Calculated properties

Electrons in Rb4H4Te2O10·10H2O (space group P-1, No. 2) was studied in HSE06 with spin–orbit coupling, where its (PF/τ)_max (300 K) equals 3.5 ×10¹⁰ W/(m K² s), its (PF/τ)_max (600 K) equals 8.4 ×10¹⁰ W/(m K² s) and its (PF/τ)_max (900 K) equals 12 ×10¹⁰ W/(m K² s). La3Cu2Ga4 (space group Cm, No. 8) was studied in r2SCAN, where its 11 component of the elastic stiffness tensor in Voigt notation equals 106 GPa, its 12 component of the elastic stiffness tensor in Voigt notation equals 48.4 GPa, its 13 component of the elastic stiffness tensor in Voigt notation equals 19.8 GPa, its 22 component of the elastic stiffness tensor in Voigt notation equals 134 GPa, its 23 component of the elastic stiffness tensor in Voigt notation equals 39.8 GPa and its 33 component of the elastic stiffness tensor in Voigt notation equals 95.4 GPa. ScGaAl2O6 (space group C2/c, No. 15) was studied in r2SCAN, where its maximum phonon wavenumber equals 901 cm-1, its highest zone-centre LO frequency equals 901 cm-1, its centroid of the phonon DOS equals 437 cm-1, its T_D derived from the average phonon frequency equals 838 K, its largest frequency gap in the phonon band structure equals 0 cm-1 and its zero-point energy correction equals 81.3 meV/atom. Mg2Au6Sn (space group C2/m, No. 12) was studied in r2SCAN, where its average interband contribution to Im(ε) in the 800–2500 nm range equals 57. ordered Zr0.75Ti0.25Sb0.5As0.5 (space group P-6m2, No. 187) was studied in SevenNet-0 (machine-learned potential), where its V/N equals 21.8 Å³ per atom. Within r2SCAN+rVV10, C14H7ClN4O5 (space group P-1, No. 2) is found to have a formation energy relative to the convex hull of 471 meV/atom, a crystal binding energy relative to isolated atoms of 5.20 eV/atom and a ρ_calc of 1.78 g cm⁻³. Zr3AuGa (space group P42nm, No. 102) was studied in r2SCAN, where its V/N equals 20.3 Å³ per atom. Within r2SCAN+rVV10, GaCrTe3 (space group P21/m, No. 11) is found to have a tellurium 5s band centre (filled states only, valence band top at zero) of -11.33 eV, a 5p orbital population per Te atom (occupied states) of 4.3 and a tellurium 5p band centre (filled states only, valence band top at zero) of -2.79 eV. Within r2SCAN, Ba3Sr3Ag2Zn (space group Amm2, No. 38) (remark: elastically unstable) is found to have a ρ_calc of 4.38 g cm⁻³. Within r2SCAN, Ca6Ag5Au (space group Cmmm, No. 65) is found to have a DOS at E_F with SOC of 0.77 per eV per atom. VMo2CrO6 (space group R3, No. 146) was studied in PBEsol, where its minimum optical phonon frequency ω_min at the Γ point (imaginary modes negative) equals 217.9 cm-1. SrLaCrRuO6 (space group P2, No. 3) was studied in HSE06, where its calculated direct band gap equals 1.77 eV. Er2Rh3Si (space group R-3m, No. 166) was studied in r2SCAN, where its resistivity–mean free path product along the worst axis equals 20.7 ×10⁻¹⁶ Ω m². KCrP2Se2S5 (space group C2, No. 5) was studied in HSE06, where its calculated direct band gap equals 2.76 eV. Within r2SCAN, Cs2SrMgI6 (space group Fm-3m, No. 225) is found to have a r2SCAN E_g w/o SOC of 3.73 eV. Ag2PdGeSe4 (space group I-4) was studied in r2SCAN+rVV10, where its 4p orbital population per Ge atom (occupied states) equals 2.2, its 4p orbital population per Se atom (occupied states) equals 4.5 and its E_F-referenced center of mass of the occupied Se 4p partial DOS equals -3.50 eV.